Formula, Symmetry, System, Functional, Result, experimental value
BaCaAl₄O₈, "Imm2, No. 44", -, DFT (r2SCAN), maximum Pockels coefficient r_max 1.01 pm/V; maximum electro-optic figure of merit n³r 4.96 pm/V; maximum n³r/ε with ε along the applied field 0.48 pm/V, -
Ba₂Cu₂FeO₆, "C2/m, No. 12", -, r²SCAN+U, volume 13.9 Å3/atom, -
Au₅Sn, "Cmmm, No. 65", -, DFT (r2SCAN), ⟨ε2^inter⟩ (800–2500 nm) 43, -
P63/mmc MoSe2(0001) on Pca21 CoAsS(010), -, -, r²SCAN+rVV10 with HSE06 band edges, Ev(film) - Ev(substrate) 0.73 eV; Ec(film) - Ec(substrate) 0.35 eV, -
WRh4Zn3, P4/mmm, -, DFT (r2SCAN), mean Bader charge on tungsten atoms 1.09 e; mean Bader charge on rhodium atoms -0.60 e; mean Bader charge on zinc atoms 0.43 e, -
Mn₂Cr₃GaS₈, "R3̄m, No. 166", "neutral Cr vacancy, 28-atom supercell", DFT (PBEsol), theoretical ε(lowest unoccupied) − ε(highest occupied) 0.000 eV, -
La₂AgCuO₂Te₂, "P4̄m2, No. 115", -, DFT (r2SCAN), incompressibility K 67.4 GPa, -
CrB, Cmcm, -, SCAN, E_form -0.38 eV per atom, formation enthalpy = -75.3 kJ/mol (298.15 K)
SrHf(PO4)2, C2/m, -, hybrid DFT (HSE06), theoretical direct gap Eg^dir 6.63 eV; bandgap calculated with spin–orbit coupling (SOC) 6.62 eV; theoretical minimum vertical band gap in the presence of SOC 6.62 eV, -
TaNb5C3, Cm, -, HISS, theoretical E_gap 0.00 eV, -
BaCoRuO₅, "P1̄, No. 2", -, r²SCAN+U shifted to the HSE06 gap, zero-frequency electronic refractive index 2.64; high-frequency relative permittivity 6.99; refractive index n (λ = 589 nm) 3.12; zero-frequency electronic birefringence Δn(0) 0.188; birefringence at 589 nm 0.468; optical absorption edge at 1 μm⁻¹ (direct transitions only) 2.18 eV, -
Sc2AsSe, P63/mmc, on the lattice of Sc2AsTe, AM05, D(E) averaged from about 0.2 eV below to about 0.2 eV above EF 0.567 states/eV per atom, -